Computed values

Compound; Space group; Functional; Result
tetragonal Rh2AuGa2; P4/mbm, no. 127; r2SCAN meta-GGA; "imaginary part of the interband dielectric function at 0.5 eV 58; imaginary part of the interband dielectric function at 0.75 eV 45; imaginary part of the interband dielectric function at 1 eV 25; imaginary part of the interband dielectric function at 1.25 eV 22; imaginary part of the interband dielectric function at 1.5 eV 20; imaginary part of the interband dielectric function at 2 eV 12"
Mg4PdIn3; P4/mmm; r2SCAN meta-GGA; "imaginary part of the interband dielectric function at 3 eV 7.5; imaginary part of the interband dielectric function at 5 eV 2.3"
rhombohedral KLi2Ga2Ge2; R-3m, no. 166; r2SCAN meta-GGA; "imaginary part of the interband dielectric function at 3 eV 14; imaginary part of the interband dielectric function at 5 eV 7.6"
ScPd; Pm-3m; r2SCAN meta-GGA; "imaginary part of the interband dielectric function at 0.5 eV 2.0; imaginary part of the interband dielectric function at 0.75 eV 6.3; imaginary part of the interband dielectric function at 1 eV 16; imaginary part of the interband dielectric function at 1.25 eV 9.4; imaginary part of the interband dielectric function at 1.5 eV 6.2; imaginary part of the interband dielectric function at 2 eV 4.6"
tetragonal BaZn12; I4/mmm, no. 139; r2SCAN meta-GGA; "imaginary part of the interband dielectric function at 0.5 eV 106; imaginary part of the interband dielectric function at 0.75 eV 66; imaginary part of the interband dielectric function at 1 eV 56; imaginary part of the interband dielectric function at 1.25 eV 53; imaginary part of the interband dielectric function at 1.5 eV 49; imaginary part of the interband dielectric function at 2 eV 36"
monoclinic W2RhPt6; C2/m, no. 12; r2SCAN meta-GGA; "imaginary part of the interband dielectric function at 3 eV 23; imaginary part of the interband dielectric function at 5 eV 8.2"
tetragonal HfFe2P2; I4/mmm, no. 139; r2SCAN meta-GGA; "imaginary part of the interband dielectric function at 0.5 eV 25; imaginary part of the interband dielectric function at 0.75 eV 40; imaginary part of the interband dielectric function at 1 eV 36; imaginary part of the interband dielectric function at 1.25 eV 27; imaginary part of the interband dielectric function at 1.5 eV 18; imaginary part of the interband dielectric function at 2 eV 14"
hexagonal Ba3ZrRu2O9; P6_3/mmc, no. 194; r2SCAN meta-GGA; "imaginary part of the interband dielectric function at 0.5 eV 4.4; imaginary part of the interband dielectric function at 0.75 eV 1.7; imaginary part of the interband dielectric function at 1 eV 4.1; imaginary part of the interband dielectric function at 1.25 eV 3.1; imaginary part of the interband dielectric function at 1.5 eV 2.4; imaginary part of the interband dielectric function at 2 eV 5.1"
orthorhombic SrPt5Si3; Cmcm, no. 63; r2SCAN meta-GGA; "imaginary part of the interband dielectric function at 3 eV 11; imaginary part of the interband dielectric function at 5 eV 6.7"
trigonal RhPt2; P-3m1, no. 164; r2SCAN meta-GGA; "imaginary part of the interband dielectric function at 3 eV 13; imaginary part of the interband dielectric function at 5 eV 4.4"
Rh7Pd; Fm-3m; r2SCAN meta-GGA; "imaginary part of the interband dielectric function at 0.5 eV 169; imaginary part of the interband dielectric function at 0.75 eV 76; imaginary part of the interband dielectric function at 1 eV 60; imaginary part of the interband dielectric function at 1.25 eV 52; imaginary part of the interband dielectric function at 1.5 eV 43; imaginary part of the interband dielectric function at 2 eV 26"
tetragonal SrPdSn2Si; I4mm, no. 107; r2SCAN meta-GGA; "imaginary part of the interband dielectric function at 3 eV 17; imaginary part of the interband dielectric function at 5 eV 5.1"